Calculated properties

Q: What does AIREBO (force field) give for cubic C in Fd3̄m?
A: The unit cell volume is 44.99 Å³ and the number of atoms in the cell is 8.

Task: estimate the HISS result for orthorhombic Sn₂Cu₂NiAg₃ in Amm2.
Answer: unit cell volume 261.7 Å³ and number of atoms in the cell 16

Q: What does r2SCAN give for tetragonal Au₈Pt in I4/mmm?
A: The unit cell volume is 310.4 Å³, the number of atoms in the cell is 18 and the volume per atom is 17.25 Å³.

Task: estimate the r2SCAN result for orthorhombic Cr₂AsP in Pmmn.
Answer: unit cell volume 124.7 Å³, number of atoms in the cell 8 and volume per atom 15.59 Å³

Q: What does PBEsol give for BaMgAg2Au3 in C2?
A: The unit cell volume (Z = 2) is 288.3 Å³.

Task: estimate the PBEsol result for Pb4C3Ge in Amm2.
Answer: unit cell volume (16 atoms) 344.9 Å³ and volume per atom 21.56 Å³

Task: estimate the r2SCAN result for Cs3Cu20Te13 in Fm-3.
Answer: unit cell volume (144 atoms) 3260 Å³

Task: estimate the r2SCAN result for monoclinic Al₂CoSi₂ in C2/m.
Answer: unit cell volume (20 atoms) 278.8 Å³

Q: What does r2SCAN give for monoclinic IrSiTe in P2₁/c?
A: The unit cell volume is 233.3 Å³ and the number of atoms in the cell is 12.

Q: What does PBEsol give for monoclinic AlAgSe₂O₈ in C2/m?
A: The unit cell volume is 317.0 Å³ and the number of atoms in the cell is 24.

Task: estimate the LDA result for AlB2-type CrB₂ in P6/mmm.
Answer: unit cell volume (Z = 1) 21.51 Å³ and volume per atom 7.170 Å³

Task: estimate the LDA result for In2O3 in Pbcn.
Answer: unit cell volume 243.5 Å³ and number of atoms in the cell 20